ximengite (bismuth(III) phosphate), temperature: 300 / Boltzmann equation in PET-MAD, on a structure that the potential relaxed and DFT didn't / share of the lattice thermal conductivity that is tunnelling between modes at 300 K by the Boltzmann equation in a learned potential 33 % / share of the heat-carrying phonons' scattering that is by four-phonon collisions at 300 K by the Boltzmann equation in a learned potential 20 % / free path beyond which half of the heat is carried at 300 K by the Boltzmann equation in a learned potential 4.9 nm
CdP4 (P21/c), temperature: 300 / Boltzmann equation in PET-MAD, on a structure that the potential relaxed and DFT didn't / share of the lattice thermal conductivity that is tunnelling between modes at 300 K by the Boltzmann equation in a learned potential 12 % / share of the heat-carrying phonons' scattering that is by four-phonon collisions at 300 K by the Boltzmann equation in a learned potential 16 % / free path beyond which half of the heat is carried at 300 K by the Boltzmann equation in a learned potential 2.7 nm
RbSrBi (Pnma, No. 62), temperature: 300 / Boltzmann equation in PET-MAD, on a structure that the potential relaxed and DFT didn't / share of the lattice thermal conductivity that is tunnelling between modes at 300 K by the Boltzmann equation in a learned potential 7 % / share of the heat-carrying phonons' scattering that is by four-phonon collisions at 300 K by the Boltzmann equation in a learned potential 12 % / free path beyond which half of the heat is carried at 300 K by the Boltzmann equation in a learned potential 20.4 nm
alpha-ruthenium tetraphosphide, temperature: 300 / Boltzmann equation in PET-MAD, on a structure that the potential relaxed and DFT didn't / share of the lattice thermal conductivity that is tunnelling between modes at 300 K by the Boltzmann equation in a learned potential 0.0 % / share of the heat-carrying phonons' scattering that is by four-phonon collisions at 300 K by the Boltzmann equation in a learned potential 3 % / free path beyond which half of the heat is carried at 300 K by the Boltzmann equation in a learned potential 97.5 nm
KLaSe2 (I41/amd), temperature: 300 / Boltzmann equation in PET-MAD, on a structure that the potential relaxed and DFT didn't / share of the lattice thermal conductivity that is tunnelling between modes at 300 K by the Boltzmann equation in a learned potential 5 % / share of the heat-carrying phonons' scattering that is by four-phonon collisions at 300 K by the Boltzmann equation in a learned potential 17 % / free path beyond which half of the heat is carried at 300 K by the Boltzmann equation in a learned potential 18.5 nm
K₂InSb₂ (Pnma, No. 62), temperature: 300 / Boltzmann equation in PET-MAD, on a structure that the potential relaxed and DFT didn't / share of the lattice thermal conductivity that is tunnelling between modes at 300 K by the Boltzmann equation in a learned potential 32 % / share of the heat-carrying phonons' scattering that is by four-phonon collisions at 300 K by the Boltzmann equation in a learned potential 15 % / free path beyond which half of the heat is carried at 300 K by the Boltzmann equation in a learned potential 9.4 nm / lattice thermal conductivity along a at 300 K by the Boltzmann equation in a learned potential 0.34 W/(m K) / lattice thermal conductivity along b at 300 K by the Boltzmann equation in a learned potential 0.30 W/(m K) / lattice thermal conductivity along c at 300 K by the Boltzmann equation in a learned potential 0.26 W/(m K)
delafossite CuRhO₂, temperature: 300 / Boltzmann equation in PET-MAD, on a structure that the potential relaxed and DFT didn't / share of the lattice thermal conductivity that is tunnelling between modes at 300 K by the Boltzmann equation in a learned potential 0.0 % / share of the heat-carrying phonons' scattering that is by four-phonon collisions at 300 K by the Boltzmann equation in a learned potential 23 % / free path beyond which half of the heat is carried at 300 K by the Boltzmann equation in a learned potential 55.5 nm
KTlSe₂ (I4/mcm, No. 140), temperature: 300 / Boltzmann equation in PET-MAD, on a structure that the potential relaxed and DFT didn't / share of the lattice thermal conductivity that is tunnelling between modes at 300 K by the Boltzmann equation in a learned potential 5 % / share of the heat-carrying phonons' scattering that is by four-phonon collisions at 300 K by the Boltzmann equation in a learned potential 14 % / free path beyond which half of the heat is carried at 300 K by the Boltzmann equation in a learned potential 21.8 nm